Simulation summary

Formula, Symmetry, System, Functional, Result, observed
orthorhombic Cu1 La2 Pt1 Si4, Amm2, -, r2SCAN, imaginary part of the interband dielectric function at 0.5 eV 73; imaginary part of the interband dielectric function at 0.75 eV 44; imaginary part of the interband dielectric function at 1 eV 34; imaginary part of the interband dielectric function at 1.25 eV 29; imaginary part of the interband dielectric function at 1.5 eV 25; imaginary part of the interband dielectric function at 2 eV 17, -
cubic N1 O2, Im-3, pressurized to 4 GPa, LDA, min. optical phonon freq. at Γ (imag. as negative) 97.86 cm⁻¹, -
CuMgP2O7, P-1, -, r2SCAN, elastic shear modulus 63.3 GPa; Young's modulus of elasticity 162 GPa; Poisson coefficient 0.28; mass density 3.69 g/cm3; bulk modulus under hydrostatic loading 116 GPa; universal anisotropy factor A_U 1.0, -
tetragonal Ca2 Ge1 P4 Sn1, I-4, -, PBEsol, electron band mass 1.36 m_0, -
ZrTi2In5, I4/mmm, -, r2SCAN, ρλ along the worst axis 45.2 ×10⁻¹⁶ Ω m², -
monoclinic Ba1 Rh4 S8, C2/m, -, r2SCAN, elastic shear modulus 55.8 GPa; Young's modulus of elasticity 143 GPa; Poisson coefficient 0.28; mass density 5.63 g/cm3; bulk modulus under hydrostatic loading 107 GPa; universal anisotropy factor A_U 0.33, -
hexagonal As7 V12, P-6, -, r²SCAN + spin-orbit coupling, magnetocrystalline anisotropy K 0.071 MJ/m³; magnetic anisotropy energy (MAE) 0.010 meV per magnetic atom, -
monoclinic As1 In1 O6 Zn2, C2/c, -, r²SCAN shifted to the HSE06 gap, refractive index n (λ → ∞) 1.94; ion-clamped dielectric constant 3.77; refractive index at 589 nm 1.99; Δn(λ → ∞) 0.051; double refraction for 589 nm light 0.047; Abbe coefficient 26, -
rhombohedral Cd4 Mg1 Se5, R3m, under biaxial strain of -2.4% in the (0001) plane, HSE06, min. optical phonon freq. at Γ (imag. as negative) 24.68 cm⁻¹, -
zinc-blende InN, -, pressurized to 5 GPa, B3LYP, calculated band gap 0.94 eV, "InN (zincblende, F-43m) at ambient pressure: band gap = 0.61 eV (direct)"
cubic Co1 Fe6 Ge1, Fm-3m, -, r2SCAN, calculated band gap 0.00 eV, -
rhombohedral perovskite LaGaO3, -, -, MS0, formation energy -2.89 eV per atom, -